Calculated properties

SrYCu2O5 (strontium yttrium copper oxide) in P4/mmm by DFT-r2SCAN -> energy above hull 43 meV/atom, cohesive energy 5.23 eV/atom, density 5.95 g/cm³
Cs2Sb2OF10 in P2/c by DFT-r2SCAN -> energy above hull 0.0 meV/atom, cohesive energy 3.92 eV/atom, density 4.42 g/cm³, formation energy with spin-orbit coupling -2.705 eV/atom
Na2TlIn3I6 (sodium thallium indium iodide) in C2/m by r²SCAN+rVV10 -> energy above hull 47 meV/atom, cohesive energy 2.60 eV/atom, density 4.87 g/cm³, formation energy with spin-orbit coupling -0.799 eV/atom
PbVSbO6 in P312 by DFT-r2SCAN -> energy above hull 75 meV/atom, cohesive energy 4.86 eV/atom, density 6.42 g/cm³, formation energy with spin-orbit coupling -1.809 eV/atom
RbAuSe2S in C2/c by r²SCAN+rVV10 -> energy above hull 62 meV/atom, cohesive energy 3.12 eV/atom, density 5.42 g/cm³, formation energy with spin-orbit coupling -0.487 eV/atom
AgScS2 (silver scandium sulfide) in R3m by DFT-r2SCAN -> energy above hull 39 meV/atom, cohesive energy 4.59 eV/atom, density 4.61 g/cm³
matlockite-type SrClF in P4/nmm by DFT-r2SCAN -> energy above hull 0.0 meV/atom, cohesive energy 4.93 eV/atom, density 3.97 g/cm³
Tm5Re2O12 (thulium rhenium oxide) in C2/m by DFT-r2SCAN (remark: 4f levels left out) -> energy above hull 0.0 meV/atom, density 9.84 g/cm³, net moment without 4f moments 1 μB per formula unit, formation energy with spin-orbit coupling -3.243 eV/atom
Fe13O15 (iron oxide) in P-1 by r²SCAN+U -> energy above hull 51 meV/atom, density 5.43 g/cm³
Np2O2IBr in P4mm by r²SCAN+rVV10 -> energy above hull 0.0 meV/atom, cohesive energy 5.90 eV/atom, density 8.70 g/cm³, formation energy with spin-orbit coupling -2.743 eV/atom
Rb3NaCu2P2 in Pm by r²SCAN+rVV10 -> energy above hull 33 meV/atom, cohesive energy 2.75 eV/atom, density 3.64 g/cm³
YCu3O2(SeO3)2Cl in Pmmn by r²SCAN+U -> energy above hull 0.0 meV/atom, density 4.78 g/cm³